Calculated properties

Crystal & Symmetry & Method & Result \\
\hline
NbTiO4 & Cmmm & DFT (PBEsol) & unit cell volume (12 atoms) 132.2 Å³; volume per atom 11.02 Å³ \\
rhombohedral Cs3 Er3 S8 U1 & R$\bar{3}$m, no. 166 & r2SCAN+rVV10 & cell volume V (hexagonal axes, Z = 3) 1342 Å³ \\
rhombohedral Ga$_{6}$AlSb$_{7}$ & R3m & DFT (PBE) & volume of the conventional unit cell (hexagonal axes) 1262 Å³; number of formula units Z 3 \\
Pt10AuAlP2 & Pmmm & MACE-MPA-0 (machine-learned potential) & unit-cell volume 217.4 Å³; number of atoms in the cell 14 \\
trigonal NaCrVF$_{6}$ & P$\bar{3}$1c & DFT (PBE) & unit-cell volume (Z = 2) 220.3 Å³ \\
hexagonal SrPdZn & P$\bar{6}$m2 & vdW-DF & unit-cell volume (3 atoms) 77.30 Å³ \\
orthorhombic Ru$_{3}$Ir & Pmm2 & DFT (PBE) & unit cell volume (4 atoms) 55.73 Å³; volume per atom 13.93 Å³ \\
monoclinic Ba$_{3}$Sr$_{2}$Si$_{2}$N$_{6}$ & C2/c & r2SCAN meta-GGA & cell volume (Z = 4) 946.4 Å³ \\